At the r²SCAN+rVV10 level, Ce1 Rb2 Se4 Tb1 in #10 shows a M_tot (excl. Tb 4f) of 1 μB per formula unit and a magnetic polarization J without the 4f moments of terbium of 0.046 T.